Simulation summary

crystal & space group & method & mean imaginary part of the interband dielectric function from 800 to 2500 nm \\
\hline
PdPtB & #31 & r2SCAN & 10 \\